Calculated properties

## tetragonal Ti4Fe3Cu (P4/mmm, tetragonal)
DFT-r2SCAN results
real permittivity ε′ at 633 nm: 4.6
imaginary part of the relative permittivity at 633 nm: 21

## tetragonal Ag2HgSiS4 (I-42m, tetragonal)
r2SCAN with spin–orbit coupling results
remark: The undoped crystal's own electrons and holes change the coefficient by 10 μV/K or more up to 10¹⁹ per cm³ at 900 K, and the second set's often at heavier doping and lower temperature too. Those values hang on the gap, and on giving electrons and holes the same relaxation time. r2SCAN usually makes a gap too narrow. HSE06 gives these bands a gap of 1.53 eV
undoped electrical conductivity over relaxation time at 600 K: 0.0028 ×10¹⁸ per Ω m s
undoped electrical conductivity over relaxation time at 900 K: 0.065 ×10¹⁸ per Ω m s